r²SCAN+DMFT at 600 K with no U on the anions gives VO2(R) (double counting: following, bands: r2scan, kelvin: 600, wavelength: 633) a computed paramagnetic-state gap in the dynamical mean-field theory calculation of optical properties of 0.0 eV, a 633 nm optical reflectivity within DMFT of 9 %, an optical absorption coefficient α at λ = 633 nm (DMFT) of 8.4 per μm, a ratio of DMFT to DFT optical spectral weight up to 0.5 eV of 68 %, a solar absorptivity of the planar metal surface from dynamical mean-field theory of 62 % and a daylight transmittance at a film thickness of 10 nm from dynamical mean-field theory of 80 %. Measurements on VO2 (monoclinic) find a band gap of 0.7 eV (semiconducting phase below 67 C).
r²SCAN+DMFT at 600 K with no U on the anions and a fixed double counting predicts that Fe3Te (space group No. 129) (double counting: fixed, bands: r2scan, kelvin: 600, wavelength: 5000) has a computed paramagnetic-state gap in the dynamical mean-field theory calculation of optical properties of 0.0 eV, a 5000 nm optical reflectivity within DMFT of 77 %, an optical absorption coefficient α at λ = 5000 nm (DMFT) of 20.3 per μm, a ratio of DMFT to DFT optical spectral weight up to 0.5 eV of 105 %, a solar-weighted absorptance of a smooth, flat surface from dynamical mean-field theory of 41 % and a DMFT-calculated visible light transmission (VLT) through a 10 nm metal layer of 29 %.